{"formula": "Mg2Rh4Si3SnY2", "sg": "P1", "xc": "DFT-PBEsol", "unit cell volume [Å³]": 206.4, "number of formula units Z": 1}
{"formula": "CsTaO3 (caesium tantalate)", "sg": "R3m", "xc": "DFT-r2SCAN", "unit cell volume (hexagonal axes, Z = 3) [Å³]": 222.2, "volume per atom [Å³]": 14.81}
{"formula": "Rh (rhodium metal)", "xc": "AM05", "unit cell volume (4 atoms) [Å³]": 53.90}
{"formula": "AuCNb2", "sg": "R-3m", "xc": "DFT (LDA)", "unit cell volume (hexagonal axes, Z = 3) [Å³]": 173.4}